Calculated properties

| Compound | Symmetry | Method | Result |
|---|---|---|---|
| monoclinic Li3Mn2TiSe6 | #12 | DFT (r2SCAN) | volume 19.2 Å³ per atom |
| orthorhombic In2B3P5 | #44 | hybrid DFT (HSE06) | calculated band gap 0.00 eV |
| monoclinic Zr2Pd2Ga3 | #12 | DFT (r2SCAN) | width of hyperbolic range 0.00 eV; mean interband ε2 from 800 to 2500 nm 35 |
| monoclinic SrLaMgRuO6 | #7 | DFT (r2SCAN) | density 6.07 g/cm³; energy above competing phases -21 meV/atom; cohesive energy 5.77 eV/atom |